First-principles data

Compound; Space group; Theory; Result
MgZnO2; P4/mmm; DFT-PBE; "volume of the conventional unit cell 39.62 Å³; number of formula units Z 1"
HfVO4; Pc; DFT-PBEsol; "volume of the unit cell 124.7 Å³; number of formula units Z 2"
hexagonal LuCuO2; P6_3/mmc; DFT-r2SCAN; unit-cell volume (8 atoms) 115.8 Å³
tetragonal ScNbO4; P-4m2; CHGNet 0.3.0 (machine-learned potential); "unit cell volume (Z = 1) 65.70 Å³; volume per atom 10.95 Å³"
Hf2GaAl3; R-3m; WC; "unit cell volume (hexagonal axes) 302.5 Å³; number of formula units Z 3"
monoclinic Sc4SbTe3S; Cm; DFT-HSE06; "cell volume 465.2 Å³; number of atoms in the cell 18"
cubic Ag2LiScCl6; Fm-3m; PET-OMat-S (machine-learned potential); "unit cell volume 954.4 Å³; number of atoms in the cell 40"
cubic Cs3RbAu4; Pm-3m; DFT-HSE06; "conventional cell volume 404.2 Å³; number of atoms in the cell 8; volume per atom 50.53 Å³"
body-centered cubic V; -; BEEF-vdW; "cell volume V 27.00 Å³; number of atoms in the cell 2"
trigonal Li4Ca4Si2S5; P-3m1; DFT-r2SCAN; "volume of the conventional unit cell (15 atoms) 297.6 Å³; volume per atom 19.84 Å³"
triclinic ZnSbSe2S; P-1; HSE06+D3(BJ); "unit cell volume 230.2 Å³; number of atoms in the cell 10"
Rh4P4Se3S; R3; BEEF-vdW; "cell volume (hexagonal axes, 36 atoms) 599.5 Å³; volume per atom 16.65 Å³"
cubic LiPtBi; F-43m; DFT-r2SCAN; "conventional cell volume 253.9 Å³; number of formula units Z 4; volume per atom 21.16 Å³"
Nb4WCN4; P-6m2; r2SCAN-L; "unit cell volume 109.2 Å³; number of atoms in the cell 10"
rhombohedral Cr2InTaO6; R3; DFT-PBEsol; unit cell volume (hexagonal axes, Z = 3) 333.0 Å³
In6AsN5; P31m; DFT (LDA); unit cell volume (12 atoms) 203.2 Å³
AuCu3; Pmm2; DFT (LDA); unit cell volume (Z = 1) 50.38 Å³
hexagonal RbS; P6_3/mmc; r2SCAN+rVV10; "volume of the conventional unit cell 259.8 Å³; number of atoms in the cell 8"
orthorhombic TaNbTi2Al12; Pmmm; DFT-PBEsol; "unit cell volume 249.6 Å³; number of atoms in the cell 16"
tetragonal Zr2PdSb3; P-4m2; PET-MAD-S 1.6 (machine-learned potential); "unit cell volume 135.8 Å³; number of formula units Z 1"
Pb2Zn2STe3; R3m; DFT-PBEsol; unit cell volume (hexagonal axes, 24 atoms) 775.7 Å³
monoclinic CsSbF4; C2; DFT-r2SCAN; conventional cell volume (12 atoms) 260.1 Å³
cubic LiSr2RhO6; Fm-3m; DFT-r2SCAN; cell volume (Z = 4) 481.2 Å³
monoclinic Zn2P2O7; C2/c; SevenNet-0 (machine-learned potential); unit cell volume (44 atoms) 521.2 Å³